## BaGeO3 [P-1]
r²SCAN results
elastic constant (C11): 104 GPa
elastic constant (C12): 29.8 GPa
elastic constant (C13): 38.4 GPa
elastic constant (C22): 85.6 GPa
elastic constant (C23): 37.4 GPa
elastic constant (C33): 79.8 GPa

## Pt3PdMg4 [R-3m]
r²SCAN results
remark: elastically unstable
elastic constant (C11): 193 GPa
elastic constant (C12): 112 GPa
elastic constant (C13): 72.2 GPa
elastic constant (C33): 233 GPa
elastic constant (C44): 3.2 GPa
elastic constant (C14): -53.9 GPa

## AlMg2BiO6 [R3]
r²SCAN results
elastic constant (C15): -16.0 GPa

## BiY6Sb2Se3 [C2/m]
r²SCAN+rVV10 results
elastic constant (C11): 169 GPa
elastic constant (C12): 24.4 GPa
elastic constant (C13): 26.8 GPa
elastic constant (C22): 127 GPa
elastic constant (C23): 66.7 GPa
elastic constant (C33): 126 GPa

## VCa2O4Cl [Pbcm]
r²SCAN results
elastic constant (C44): 37.9 GPa
elastic constant (C55): 23.3 GPa
elastic constant (C66): 35.7 GPa

## GaTaO4 [Pna21]
r²SCAN results
elastic constant (C44): 111 GPa
elastic constant (C55): 79.1 GPa
elastic constant (C66): 76.2 GPa

## HfZr4N4 [I4/m]
r²SCAN results
elastic constant (C11): 416 GPa
elastic constant (C12): 132 GPa
elastic constant (C13): 140 GPa
elastic constant (C33): 359 GPa
elastic constant (C44): 108 GPa
elastic constant (C66): 147 GPa

## Zn3Rh4V [Pmmm]
r²SCAN results
elastic constant (C44): 54.9 GPa
elastic constant (C55): 110 GPa
elastic constant (C66): 104 GPa

## Cu3Na2Ge4O12 [P-1]
r²SCAN results
elastic constant (C24): 3.1 GPa
elastic constant (C25): -3.9 GPa
elastic constant (C26): 25.7 GPa
elastic constant (C34): 16.2 GPa
elastic constant (C35): -23.1 GPa
elastic constant (C36): 10.0 GPa

## Sr2CuP2O8 [C2/m]
r²SCAN results
elastic constant (C11): 134 GPa
elastic constant (C12): 50.5 GPa
elastic constant (C13): 41.9 GPa
elastic constant (C22): 198 GPa
elastic constant (C23): 28.8 GPa
elastic constant (C33): 110 GPa

## SnSr2S3 [Immm]
r²SCAN+rVV10 results
elastic constant (C44): 19.8 GPa
elastic constant (C55): 56.1 GPa
elastic constant (C66): 20.6 GPa

## YSe3 [Cmcm]
r²SCAN+rVV10 results
elastic constant (C44): 15.8 GPa
elastic constant (C55): 70.3 GPa
elastic constant (C66): 15.7 GPa